Computed values

DFT (r2SCAN) run on Hf4AuGeC2 (P-6m2) finished: unit cell volume (Z = 1) = 128.9 Å³
DFT (r2SCAN) run on Ba1 Bi1 Sb1 Zn1 (I4/mmm, No. 139) finished: unit cell volume = 503.4 Å³, number of formula units Z = 4, volume per atom = 31.46 Å³
PBEsol+D3 run on Ca1 Ga2 Mg2 N4 (Cm, No. 8) finished: unit cell volume = 223.9 Å³, number of atoms in the cell = 18
DFT (r2SCAN) run on orthorhombic LiInS₂ finished: unit cell volume (Z = 4) = 366.4 Å³
DFT-PBEsol run on O6 Pb1 Ti1 Y2 (R32, No. 155) finished: unit cell volume (hexagonal axes, 30 atoms) = 437.5 Å³
BEEF-vdW run on Mo3 S6 Te2 Ti1 (P3m1, No. 156) finished: unit cell volume (12 atoms) = 254.6 Å³
DFT (r2SCAN) run on Li2 O1 (P4/n, No. 85) finished: unit cell volume (30 atoms) = 247.2 Å³
DFT (r2SCAN) run on Ca6 K2 O15 Si4 (P2/c, No. 13) finished: unit cell volume (54 atoms) = 702.0 Å³
r2SCAN+rVV10 run on ordered CsIn₀.₅Ga₀.₅F₃ (Fm-3m, No. 225) finished: unit cell volume = 739.2 Å³, number of atoms in the cell = 40
DFT (r2SCAN) run on SrCr6Ge6 (Amm2) finished: unit cell volume (Z = 2) = 432.4 Å³
DFT (r2SCAN) run on NaBCl4 (I-4) finished: unit cell volume (12 atoms) = 301.4 Å³
DFT (r2SCAN) run on Cu1 Mo2 O7 (C2, No. 5) finished: unit cell volume (Z = 4) = 533.6 Å³
r2SCAN+rVV10 run on K1 S4 Ta2 (Pm, No. 6) finished: unit cell volume (7 atoms) = 158.3 Å³, volume per atom = 22.62 Å³
hybrid DFT (HSE06) run on Hf1 P2 (P4/nmm, No. 129) finished: unit cell volume = 97.80 Å³, number of atoms in the cell = 6
DFT (r2SCAN) run on Ba1 H2 S2 (R-3m, No. 166) finished: unit cell volume (hexagonal axes) = 330.0 Å³, number of atoms in the cell = 15
MACE-MPA-0 (machine-learned potential) run on Ag1 Au1 Sn2 (P-3m1, No. 164) finished: unit cell volume = 96.33 Å³, number of atoms in the cell = 4
BEEF-vdW run on KInSe (Cmcm) finished: unit cell volume (Z = 4) = 408.5 Å³
rev-vdW-DF2 run on InHS (P-1) finished: unit cell volume = 136.6 Å³, number of atoms in the cell = 6
r2SCAN+rVV10 run on Br5 Te8 Y7 (Cm, No. 8) finished: unit cell volume = 1505 Å³, number of atoms in the cell = 40, volume per atom = 37.63 Å³
hybrid DFT (HSE06) run on FrNaCuPo2 (I-4m2) finished: unit cell volume (10 atoms) = 347.5 Å³, volume per atom = 34.75 Å³
hybrid DFT (HSE06) run on Rh2 S3 (Pbcn, No. 60) finished: unit cell volume = 309.4 Å³, number of atoms in the cell = 20
MACE-MPA-0 (machine-learned potential) run on La3GdCd12 (P-6m2) finished: unit cell volume (Z = 1) = 423.7 Å³, volume per atom = 26.48 Å³
DFT (r2SCAN) run on N1 Sc1 Zn1 (P4/nmm, No. 129) finished: unit cell volume = 959.4 Å³, number of atoms in the cell = 78
DFT-PBEsol run on LiHf2N3 (P-3m1) finished: unit cell volume = 67.72 Å³, number of atoms in the cell = 6
MACE-MPA-0 (machine-learned potential) run on C1 P2 Sc4 (Pbam, No. 55) finished: unit cell volume (14 atoms) = 247.2 Å³
r2SCANh run on O7 Sr1 V3 (Pmmn, No. 59) finished: unit cell volume (22 atoms) = 296.8 Å³, volume per atom = 13.49 Å³
r2SCAN+rVV10 run on Br4 K3 Nb1 O2 (Amm2, No. 38) finished: unit cell volume (20 atoms) = 514.6 Å³, volume per atom = 25.73 Å³
DFT (r2SCAN) run on B20 RhGe (P213) finished: unit cell volume = 118.1 Å³, number of formula units Z = 4, volume per atom = 14.76 Å³
PET-OMAD-S (machine-learned potential) run on ordered Sc₀.₅Al₀.₅N (P4/mmm, No. 123) finished: unit cell volume = 39.65 Å³, number of atoms in the cell = 4, volume per atom = 9.913 Å³
rSCAN run on ordered Ga₀.₂₅Sc₀.₇₅N (Pmmm, No. 47) finished: unit cell volume = 87.66 Å³, number of atoms in the cell = 8
DFT (r2SCAN) run on AuAs4 (P21/c) finished: unit cell volume (10 atoms) = 225.9 Å³
r2SCAN+D4 run on Ga1 Li1 S2 (Pna2₁, No. 33) finished: unit cell volume = 316.2 Å³, number of atoms in the cell = 16